First-principles data

RhRuHfMg (F-43m) by DFT (r2SCAN) => density of states at the Fermi level 0.55 per eV per atom